According to r2SCAN+U, Li<sub>4</sub>MnTaO<sub>6</sub> in C2 has an effective mass of electrons of 2.70 m0.

According to r2SCAN+D3(BJ), an isolated sheet of SnTeS<sub>4</sub> in Pmn2<sub>1</sub> (4-layer stack) (remark: doubtful) has an effective mass of electrons of 0.45 m0.

According to r2SCAN+rVV10, ZnZrCl6 in P-31c has an effective mass of electrons of 3.80 m0.

According to r2SCAN+U, BaSrFe<sub>4</sub>O<sub>8</sub> in Imm2 has an effective mass of electrons of 17.00 m0.

At the optB88-vdW level, C<sub>18</sub>H<sub>14</sub>O<sub>2</sub>S<sub>2</sub> in P-1 shows an effective mass of electrons of 0.99 m0.

At the HSE06 hybrid DFT level, CaSeO4 in I41/a shows an effective mass of electrons of 0.51 m0.

According to mBEEF, KNaTl<sub>2</sub>Br<sub>4</sub> in P2/m has an effective mass of electrons of 0.76 m0.

At the r2SCAN meta-GGA level, CaTmCuSe<sub>2</sub>S in Cmcm shows an effective mass of electrons of 0.61 m0.

According to r2SCAN+U+rVV10, TlMgMnCl<sub>6</sub> in P-3 has an effective mass of electrons of 1.40 m0.

At the r2SCAN+rVV10 level, Tb(HSeO<sub>3</sub>)(SeO<sub>3</sub>)·2H<sub>2</sub>O in P2<sub>1</sub>2<sub>1</sub>2<sub>1</sub> shows an effective mass of electrons of 5.60 m0.

According to r2SCAN meta-GGA, Rb2NaIrO6 in Fm-3m has an effective mass of electrons of 1.20 m0.

At the r2SCAN+U+rVV10 level, RbNiI<sub>3</sub> in P6<sub>3</sub>/mmc shows an effective mass of electrons of 4.00 m0.

At the r2SCAN meta-GGA level, Rb2PbP4O12 in I-4 shows an effective mass of electrons of 1.80 m0.

At the DFT-LDA level, cesium orthotitanate (Cs<sub>4</sub>TiO<sub>4</sub>) in C2/m (remark: doubtful) shows an effective mass of electrons of 1.74 m0.

At the r2SCAN meta-GGA level, La<sub>2</sub>TiN<sub>3</sub>H in Immm shows an effective mass of electrons of 0.32 m0.

According to r2SCAN meta-GGA, aluminum orthotantalate (AlTaO<sub>4</sub>) in Cmmm has an effective mass of electrons of 0.96 m0.